Simulation summary

Q: What does EAM (force field) give for Al₄CuPt (I422, #97)?
A: The unit cell volume (12 atoms) is 194.3 Å³ and the volume per atom is 16.19 Å³.

Q: What does revPBE give for Zr₂N₂S (Immm, #71)?
A: The unit cell volume is 174.9 Å³ and the number of atoms in the cell is 10.

Task: estimate the r²SCAN result for LaCoNiAs2 (P4/nmm).
Answer: unit cell volume 169.5 Å³, number of formula units Z 2 and volume per atom 16.95 Å³

Task: estimate the HSE result for Mg2LaYSc2Pt4 (C222).
Answer: unit cell volume 427.8 Å³, number of formula units Z 2 and volume per atom 21.39 Å³

Task: estimate the DFT-LDA result for In₅P₂As₂Sb (I4̄m2, #119).
Answer: unit cell volume 548.0 Å³, number of formula units Z 2 and volume per atom 27.40 Å³

Q: What does r²SCAN give for Cu₃RhLa₄ (Pmm2, #25)?
A: The unit cell volume (8 atoms) is 198.2 Å³.

Task: estimate the r2SCAN+rVV10 result for GeSb₄Te₄ (P3̄m1, #164).
Answer: unit cell volume 279.1 Å³ and number of atoms in the cell 9

Task: estimate the r²SCAN result for Zr₅Y₂O₁₃ (P1̄, #2).
Answer: unit cell volume 483.6 Å³ and number of atoms in the cell 40

Q: What does r2SCAN+rVV10 give for stephanite (Ag₅SbS₄)?
A: The unit cell volume (40 atoms) is 822.4 Å³.

Task: estimate the r2SCAN+rVV10 result for chalcopyrite GaAgS₂ (I4̄2d, #122).
Answer: unit cell volume 339.4 Å³, number of atoms in the cell 16 and volume per atom 21.21 Å³

Task: estimate the HSE result for InMg₃Ni₂Rh₂ (Fmmm, #69).
Answer: unit cell volume (32 atoms) 466.9 Å³

Q: What does GGA-PBEsol give for Zn₂Cd₂STe₃ (Cm, #8)?
A: The unit cell volume is 451.9 Å³ and the number of formula units Z is 2.

Task: estimate the B3PW91 result for Ca₂Ge₂PAs₃ (C2, #5).
Answer: unit cell volume 406.9 Å³ and number of formula units Z 2

Task: estimate the rev-vdW-DF2 result for In₃Te₄ (R3̄m, #166).
Answer: unit cell volume (hexagonal axes, 21 atoms) 652.1 Å³ and volume per atom 31.05 Å³

Task: estimate the r2SCAN+rVV10 result for Zr₃Ba₄O₁₀ (I4/mmm, #139).
Answer: unit cell volume (34 atoms) 529.9 Å³ and volume per atom 15.58 Å³

Task: estimate the r²SCAN result for Si₂As₂O₇ (Fdd2, #43).
Answer: unit cell volume (Z = 8) 1435 Å³

Task: estimate the PET-OMAD-S (machine-learned potential) result for Ti₃Zr₃C₄ (C2, #5).
Answer: unit cell volume 268.7 Å³ and number of formula units Z 2

Task: estimate the r2SCAN+rVV10 result for Bi₃Ba (Pm3̄m, #221).
Answer: unit cell volume 133.7 Å³ and number of formula units Z 1

Task: estimate the MACE-MPA-0 (machine-learned potential) result for HgPbSeTe (P3m1, #156).
Answer: unit cell volume 155.5 Å³ and number of atoms in the cell 4

Q: What does r2SCAN+rVV10 give for YThPSe3 (P21/m)?
A: The unit cell volume (12 atoms) is 277.9 Å³.

Q: What does HSE give for Ti₃ZrB₂ (P1̄, #2)?
A: The unit cell volume is 166.0 Å³, the number of formula units Z is 2 and the volume per atom is 13.83 Å³.

Task: estimate the GFN1-xTB (tight binding) result for WPd7 (I4/mmm).
Answer: unit cell volume (16 atoms) 252.2 Å³

Task: estimate the r²SCAN result for CuCr2S4 (Fd-3m).
Answer: unit cell volume (56 atoms) 951.4 Å³

Task: estimate the r²SCAN result for Al₂In₃Sb₃As₂ (Cm, #8).
Answer: unit cell volume 596.8 Å³ and number of atoms in the cell 20